We ran RPBE on the (0001) surface of Cu3AsTe3Se (R3m, #160) (remark: on the Te3Se side of (0001), next to Cu and Te) and found that its RPBE dissociative adsorption energy of O2 (adjacent fragments) is -0.76 eV.
We ran r2SCAN+U on Bi2MnF11 (C2/c, #15) and found that its Mn local moment is 2.43 Bohr magnetons.
When an interstitial H atom (H(i)) in Ca2B6O11 (P21/c, #14) is calculated with DD-RSH-CAM, the (1+/1-) defect level above the top of the valence band is 5.69 eV and the (1+/1-) defect level below the bottom of the conduction band is 4.27 eV.
When WGe2 (I4/mmm, #139) (under biaxial strain of -1% in the (001) plane) is calculated with DFT (r2SCAN) (remark: without LO-TO splitting), the highest Γ-point phonon frequency is 271 cm^-1.
We ran DFT (PBEsol) on Zr2VTe4 (P-1, #2) and found that its theoretical density is 7.155 g/cm^3, its average nearest-neighbor distance ⟨d_NN⟩ is 2.756 Å, its a-axis length is 3.824 Å, its b is 6.841 Å, its unit-cell parameter c is 7.641 Å and its average distance from the Zr site to its 6 nearest neighbors is 2.899 Å.
We ran r2SCAN shifted to the HSE06 gap on PbGeO3 (R-3, #148) and found that its energy at which direct absorption first reaches 1 per micrometre is 4.46 eV, its theoretical absorption threshold measured from the band-gap energy is 0.61 eV, its energy at which direct absorption first reaches 10 per micrometre is 4.88 eV, its direct-transition absorption coefficient α(589 nm) is 0.00 per μm and its photovoltaic efficiency limit of a 0.5 μm film from direct optical transitions is 0.0 %.
When Na2O2 (P-62m, #189) is calculated with DFT (r2SCAN), the √⟨u²⟩ per Cartesian component for Na at 298 K is 0.103 Å and the √⟨u²⟩ per Cartesian component for O at 298 K is 0.099 Å.
We ran SCAN on TaRh7 (Fm-3m, #225) and found that its average DOS within approximately ±0.2 eV of the Fermi level is 0.894 states/eV per atom.
We ran r2SCAN+rVV10 on B13C2 (0001)/AlF3 (0001) (remark: this method failed a lab check: work of separation) and found that its ideal work of separation is 1.50 J m-2.
When KLi2Ag3O6 (C2/m, #12) is calculated with r2SCAN+D4 (remark: doubtful: it includes the strain energy of another functional's geometry), the ΔH_f is -0.81 eV per atom.
We ran r2SCAN + spin-orbit coupling on Ta9VO25 (I-4, #82) and found that its spin splitting ΔE_VB is 4 meV, its spin splitting Δ_CB is 11 meV and its spin-splitting coefficient α_CB is 0.11 eV Å.
When VTe2 (P63mc, #186) is calculated with rVV10, the wavenumber of the lowest-lying optical phonon at the Brillouin zone centre (negative if imaginary) is 22.70 cm^-1.
When electrons in CdGaON (Pca21) is calculated with HSE06 + spin-orbit coupling, the S (300 K, doping 1e+18 cm⁻³) is -282 μV K⁻¹, the S (300 K, doping 1e+19 cm⁻³) is -113 μV K⁻¹ and the S (300 K, doping 1e+20 cm⁻³) is -31 μV K⁻¹.
We ran r2SCAN+rVV10 on K2NaBP2 (C2/m) and found that its first-neighbor distance r(B–P) is 1.77 Å, its first-neighbor distance r(Na–P) is 2.87 Å and its first-neighbor distance r(K–B) is 3.12 Å.
We ran r2SCAN+rVV10 on PtCoO2 (0001)/V2O5 (001) (remark: this method failed a lab check: work of separation) and found that its ideal work of separation is 1.44 J m-2.
When Ta3NbSe2 (P4mm, #99) is calculated with r2SCAN+rVV10, the DOS at E_F is 0.58 per eV per atom.